{"formula": "orthorhombic Al2As3In2P", "sg": "#35", "xc": "HSE12", "cell volume V [Å³]": 393.3, "number of formula units Z": 2, "volume per atom [Å³]": 24.58}
{"formula": "hexagonal BaMo3Te3 (barium molybdenum telluride)", "sg": "#176", "xc": "PET-MAD-S 1.6 (machine-learned potential)", "conventional cell volume [Å³]": 372.5, "number of formula units Z": 2}
{"formula": "Ag2BaSnS4", "sg": "I-42m", "xc": "DFT-HSE06", "unit cell volume [Å³]": 405.6, "number of formula units Z": 2}
{"formula": "orthorhombic KScHf2O6 (potassium scandium hafnium oxide)", "sg": "#44", "xc": "DFT-HSE06", "conventional cell volume [Å³]": 254.8, "number of formula units Z": 2}
{"formula": "BaTiP2", "sg": "Cmcm", "xc": "PET-OMAD-S (machine-learned potential)", "unit-cell volume (Z = 4) [Å³]": 369.8}
{"formula": "orthorhombic Ca2IrRhZn4 intermetallic", "sg": "#38", "xc": "r2SCAN+SOC", "volume of the conventional unit cell (16 atoms) [Å³]": 302.7}
{"formula": "monoclinic AgLi7O4 (silver lithium oxide)", "sg": "#8", "xc": "SevenNet-0 (machine-learned potential)", "unit cell volume [Å³]": 232.3, "number of atoms in the cell": 24}
{"formula": "InBPSb", "sg": "R3m", "xc": "SG4", "unit cell volume (hexagonal axes, Z = 6) [Å³]": 490.0}
{"formula": "wurtzite AlSb", "sg": "P63mc", "xc": "SevenNet-l3i5 (machine-learned potential)", "volume of the conventional unit cell [Å³]": 121.1, "number of formula units Z": 2, "volume per atom [Å³]": 30.26}
{"formula": "tetragonal Ba2ZrTiO6 (barium zirconium titanium oxide)", "sg": "#123", "xc": "DFT-PBE", "volume of the conventional unit cell [Å³]": 143.1, "number of formula units Z": 1}
{"formula": "tetragonal MnCoNi4Al4 intermetallic", "sg": "#99", "xc": "SevenNet-0 (machine-learned potential)", "volume of the unit cell (Z = 1) [Å³]": 119.4, "volume per atom [Å³]": 11.94}
{"formula": "orthorhombic GeSiTa", "sg": "#22", "xc": "DFT-PBE", "volume of the unit cell (Z = 8) [Å³]": 375.4}
{"formula": "schafarzikite-type CoO4Sb2", "xc": "PET-OMat-S (machine-learned potential)", "cell volume (28 atoms) [Å³]": 447.4}
{"formula": "tetragonal C4CdHgN4S4", "sg": "#82", "xc": "DFT-r2SCAN", "unit cell volume (28 atoms) [Å³]": 572.6, "volume per atom [Å³]": 20.45}
{"formula": "orthorhombic C", "sg": "#69", "xc": "r2SCAN+D3", "unit cell volume [Å³]": 71.12, "number of atoms in the cell": 8}
{"formula": "tetragonal ordered In0.5Ga0.5Sb", "sg": "#115", "xc": "PET-OMat-S (machine-learned potential)", "unit cell volume [Å³]": 265.8, "number of atoms in the cell": 8, "volume per atom [Å³]": 33.22}
{"formula": "beta-SrSi2", "sg": "I41/amd", "xc": "MACE-MPA-0 (machine-learned potential)", "cell volume V (Z = 4) [Å³]": 272.3, "volume per atom [Å³]": 22.69}
{"formula": "orthorhombic La2InSn intermetallic", "sg": "#74", "xc": "DFT-r2SCAN", "conventional cell volume (16 atoms) [Å³]": 483.0}
{"formula": "YAP (AlO3Y)", "xc": "MS2", "cell volume (20 atoms) [Å³]": 202.6, "volume per atom [Å³]": 10.13}
{"formula": "B2 LiMg", "sg": "#221", "xc": "MEAM (force field)", "cell volume [Å³]": 39.55, "number of formula units Z": 1}
{"formula": "cubic CaCl6Si", "sg": "#225", "xc": "DFT-r2SCAN", "cell volume (Z = 4) [Å³]": 962.6}
{"formula": "trigonal NiCoS2 (nickel cobalt sulfide)", "sg": "#164", "xc": "DFT-PBEsol", "cell volume V (4 atoms) [Å³]": 49.43}
{"formula": "MoPdNi2Ge2", "sg": "P4mm", "xc": "DFT-r2SCAN", "volume of the unit cell [Å³]": 81.25, "number of formula units Z": 1, "volume per atom [Å³]": 13.54}
{"formula": "tetragonal Ag2AsAuSe4", "sg": "#82", "xc": "SevenNet-0 (machine-learned potential)", "volume of the unit cell [Å³]": 428.6, "number of atoms in the cell": 16, "volume per atom [Å³]": 26.79}